DFT results

According to DFT-r2SCAN, double perovskite Y2NiRuO6 has a total spin moment per formula unit of 0.00 μB.
At the DFT-r2SCAN level, orthorhombic SrBi4Ti4O15 shows a net moment of 0.00 μB/formula unit.
According to DFT-r2SCAN, tetragonal HfTiFe2Ir2Al2 (No. 115) has a total magnetic moment per formula unit of 0.00 μB.
According to r2SCAN+U, perovskite MnTiO3 has a net moment of 0.00 μB/formula unit.
According to LAK, beta-FeSO4 (remark: in its own antiferromagnetic order) has a magnetic moment of 0.00 μB per formula unit.
According to DFT-PBEsol, PdCo (R-3m) has a magnetic moment of 2.17 μB per formula unit.
According to r2SCAN+rVV10, rhombohedral Na3PO3Se (No. 161) has a magnetic moment per formula unit of 0.00 μB.
According to DFT-r2SCAN, NaSrBr3 (R-3) has a total magnetic moment per formula unit of 0.00 μB.